[RPA+ on HSE06's orbitals] YF3, Na migration by the interstitial mechanism, orthorhombic, charge +1 (remark: this method missed its lab check): migration barrier (along [0 1 0]) = 1.26 eV
[r2SCAN] diamond-cubic Si, interstitial tungsten diffusion, charge state 0 (remark: At the highest saddle the closed shell isn't the lowest electronic state; If the spin changes on the way, to 2 unpaired electrons, the barrier in r2SCAN could be as low as 2.33 eV; If the spin changes on the way, to 2 unpaired electrons, the barrier in HSE06 could be as low as 2.27 eV; If the spin changes on the way, to 4 unpaired electrons, the barrier in r2SCAN in the smaller cell could be as low as 2.49 eV): migration barrier (in all three dimensions) = 2.67 eV
[r²SCAN on a learned potential's paths] GaAlP2 (space group P-4m2), interstitial aluminum diffusion, ion charge: 3, path: the easiest: migration barrier = 1.26 eV
[r2SCAN] corundum Al2O3, aluminum-vacancy-assisted migration of aluminum-site yttrium, charge state -3: migration barrier (in all three dimensions) = 2.45 eV, top of the highest hop in which the guest moves = 2.45 eV
[RPA+ on r²SCAN's orbitals] monoclinic HfO2, oxygen-vacancy-assisted migration of oxygen-site nitrogen, charge state -1 (remark: this method missed its lab check): migration barrier (along [0 1 0]) = 3.33 eV
[r²SCAN on a learned potential's paths] TiSnSb (space group Fddd), Sn migration by the vacancy mechanism, path: the easiest: migration barrier = 0.61 eV
[RPA+ on HSE06's orbitals] fluorite-type CaF2, calcium-vacancy-assisted migration of calcium-site zinc, charge state -2 (remark: this method missed its lab check): migration barrier (in all three dimensions) = 1.82 eV
[HSE06 on a learned potential's paths] CaYCuTe2S (space group Cmcm), vacancy-mediated copper self-diffusion, ion charge: 1, path: the easiest: migration barrier = 0.62 eV
[RPA+ on r²SCAN's orbitals] In2O3, F migration by the vacancy mechanism, bixbyite, on O's site, paired with a vacancy of O, charge +3 (remark: The guest and the vacancy have formal charges of one sign, so they may repel, and be kept together only by the definition; this method missed its lab check): migration barrier (in all three dimensions) = 1.07 eV
[r²SCAN+rVV10 on a learned potential's paths] wurtzite CdS (space group P63mc), Cd migration by the vacancy mechanism, charge: 2, path: the easiest: migration barrier = 0.78 eV
[HSE06 on a learned potential's paths] Sr5Nb4O15 (space group P-3c1), vacancy-mediated strontium self-diffusion, ion charge: 2, path: the easiest: migration barrier = 0.50 eV
[RPA+ on r²SCAN's orbitals] Si2N2O, Co migration by the interstitial mechanism, orthorhombic, charge +1, unpaired electrons: 2 (remark: this method missed its lab check): migration barrier (along [0 0 1]) = 0.35 eV
[r²SCAN on a learned potential's paths] Ag2CdSiS4 (space group Pmn2_1), interstitial silver diffusion, ion charge: 1, path: the easiest: migration barrier = 0.24 eV
[HSE06] bulk 2H-WSe2, interstitial indium diffusion, charge state +1 (remark: r2SCAN's barrier changed by -0.24 eV from the smaller supercell to the larger, so it may not be converged in the cell's size): migration barrier (within the (0 0 1) plane) = 1.39 eV
[r2SCAN] fcc Al, aluminum-vacancy-assisted migration of aluminum-site indium: migration barrier (in all three dimensions) = 0.87 eV, top of the highest hop in which the guest moves = 0.40 eV, activation energy of diffusion = 1.40 eV, vacancy formation energy = 0.79 eV, solute-vacancy binding energy (positive if they attract) = 0.26 eV [measured: Al (phase not stated): activation energy of diffusion 27.6 kcal/mol (polycrystal, for In, 673 to 873 K, radioactive tracer)]
[r²SCAN+rVV10 on a learned potential's paths] Bi3O2S3 (space group I4/mmm), vacancy-mediated oxygen self-diffusion, ion charge: -2, path: the easiest: migration barrier = 0.40 eV
[HSE06] BeO (space group P63mc), K migration by the interstitial mechanism, wurtzite, charge +1: migration barrier (within the (0 0 1) plane) = 1.12 eV
[HSE06] bixbyite Sc2O3, interstitial ruthenium diffusion, charge state +2 (remark: At the highest saddle the closed shell isn't the lowest electronic state; If the spin changes on the way, to 2 unpaired electrons, the barrier in r2SCAN could be as low as 3.01 eV; If the spin changes on the way, to 2 unpaired electrons, the barrier in HSE06 could be as low as 3.08 eV): migration barrier (in all three dimensions) = 3.71 eV
[RPA+ on r²SCAN's orbitals] ZnTe, Cl migration by the interstitial mechanism, zinc-blende, charge -1 (remark: this method missed its lab check): migration barrier (in all three dimensions) = 1.05 eV